Computed values

Formula  Symmetry  Case  Functional  Remark  Result
β-BiKS2  -  V_S defect, at the allowed chemical potentials that minimize its formation energy  r2SCAN+rVV10 with HSE06 band edges  further charges may be stable  E_form at the VBM (q = +2) -1.48 eV; E_form at the VBM (q = +1) -0.06 eV; E_form at the VBM (q = 0) 1.34 eV
InAs/ZnTe on ZnTe(110)  -  -  HSE06 + spin-orbit coupling  -  barrier height for holes going from InAs to ZnTe 0.122 eV; calculated Eg(InAs) 0.298 eV; calculated Eg(ZnTe) 1.99 eV
CaNiGe  I41md  -  r2SCAN meta-GGA  -  formation energy -0.54 eV per atom
CdK2Rb2Sb2  R-3m  -  r2SCAN+rVV10  -  electric field gradient (EFG) Vzz at rubidium nuclei 0.94 ×10²¹ V/m²; Rb-site field-gradient asymmetry parameter 0.00; magnitude of the Rb quadrupole coupling constant 3.03 MHz; maximum rubidium nuclear quadrupole resonance (NQR) frequency 1.51 MHz; electric field gradient (EFG) Vzz at potassium nuclei 2.70 ×10²¹ V/m²; K-site field-gradient asymmetry parameter 0.00
UCs2SBr5  I4mm  -  r2SCAN+U shifted to the HSE06 gap  -  direct optical absorption onset E_onset at 1 μm⁻¹ 2.94 eV; calculated absorption onset relative to the band gap 0.14 eV; direct optical absorption onset E_onset at 10 μm⁻¹ 3.59 eV; coefficient of direct absorption for 589 nm light 0.00 per μm; ideal solar cell efficiency for a 0.5 μm thick absorber with direct absorption only 5.2 %
PuRbTe4  P4/nbm  -  r2SCAN+rVV10  -  number of electrons in occupied 4p states per Rb atom 6.0; centre of gravity of the occupied Rb 4p states with respect to the top of the valence band -11.23 eV; number of electrons in occupied 6d states per Pu atom 2.3; number of electrons in occupied 5f states per Pu atom 5.3; centre of gravity of the occupied Pu 5f states with respect to the top of the valence band -0.75 eV; number of electrons in occupied 5s states per Te atom 1.7
NiAl(110)/MgGa2O4(001) stack  -  -  r2SCAN+rVV10  this method failed its lab check  reversible work per unit area to separate the interface into two free surfaces 0.80 J/m2; adhesion work (no more than twice the surface energy of the metal) 0.80 J/m2; wetting angle θ 127 °
Cu3V  Fm-3m  -  MS2  -  near-Fermi-level density of states (DOS, window half-width ≈ 0.2 eV) 0.547 states/eV per atom; mean magnitude of the group velocity on the Fermi surface 3.076 10⁵ m/s
IrY3Ca  P21/m  -  r2SCAN meta-GGA  -  electric field gradient (EFG) Vzz at calcium nuclei -1.07 ×10²¹ V/m²; magnitude of the Ca quadrupole coupling constant 1.05 MHz; maximum calcium nuclear quadrupole resonance (NQR) frequency 0.225 MHz
AlRh2CaSi  I4mm  P = 5 GPa  PET-MAD-S 1.6 (machine-learned potential)  -  lowest optical-branch frequency at the BZ center (negative for an imaginary mode) 172.5 cm^-1
Gd7LuO12  I212121  -  r2SCAN meta-GGA  -  percentage change in lattice constant a for a volume change of 1% 0.34; Δb/b (%) per 1% ΔV/V 0.33; Δc/c (%) per 1% ΔV/V 0.33
Zn3Ag2  Immm  -  r2SCAN meta-GGA  -  formation energy 0.00 eV per atom